Simulation summary

[GFN1-xTB (tight binding)] ZnPb₃Se₃Te (R3m), on the lattice of Pb3CdSe3Te: lowest optical phonon at the zone centre (negative if imaginary) = -32.40 cm⁻¹